{"formula": "AuAlTe2", "sg": "Pna21", "xc": "HSE06", "ΔHf [eV/atom]": -0.40}
{"formula": "CdScSbTe", "sg": "R3m", "xc": "LDA", "ΔHf [eV/atom]": -0.43}
{"formula": "Ag2ZnSnS4", "sg": "I-4", "xc": "r²SCAN+rVV10", "ΔHf [eV/atom]": -0.48}
{"formula": "Cu2ZnTiTe4", "sg": "Aem2", "xc": "r2SCAN", "ΔHf [eV/atom]": -0.35}
{"formula": "PuZrF6", "sg": "Fm-3m", "xc": "r2SCAN", "ΔHf [eV/atom]": -3.83}
{"formula": "rhodium triarsenide", "sg": "Im-3", "xc": "r2SCAN", "ΔHf [eV/atom]": -0.49}
{"formula": "Fe6PtPdNi2", "sg": "P4mm", "xc": "r2SCAN", "remark": "doubtful: it includes the strain energy of another functional's geometry", "ΔHf [eV/atom]": -0.09}
{"formula": "Sr3Al2TiO9", "sg": "P-3m1", "xc": "r2SCAN", "ΔHf [eV/atom]": -3.06}
{"formula": "NdPmO2Se", "sg": "P3m1", "xc": "r2SCAN", "ΔHf [eV/atom]": -3.32}
{"formula": "Rb3As5O9", "sg": "P31m", "xc": "r2SCAN", "ΔHf [eV/atom]": -1.52}
{"formula": "ordered Zr0.5Ti0.5N", "sg": "P4/mmm", "xc": "OFR2", "ΔHf [eV/atom]": -1.90}
{"formula": "Y2NiAlSi", "sg": "Imm2", "xc": "r2SCAN", "ΔHf [eV/atom]": -0.65}